Computed values

Ba3YSe4 (Cmmm) by r²SCAN+rVV10 => energy above hull 47 meV/atom, cohesive energy 4.99 eV/atom, states at Fermi level 0.26 per eV per atom, unenhanced Sommerfeld coefficient 4.96 mJ/(mol K²), density 5.28 g/cm³